DFT results

[r2SCAN+U] cesium hexabromouranate(V) (CsUBr6) [R-3m]: unit cell volume (hexagonal axes) = 1027 Å³, number of formula units Z = 3
[r2SCAN meta-GGA] NaLiO [P4/nmm]: volume of the unit cell = 59.46 Å³, number of formula units Z = 2
[r2SCANh] BaYCuS3 [Cmcm]: volume of the unit cell (24 atoms) = 555.6 Å³, volume per atom = 23.15 Å³
[DFT (PBEsol)] Al2Se3TeZn [P1]: unit cell volume (7 atoms) = 176.2 Å³, volume per atom = 25.18 Å³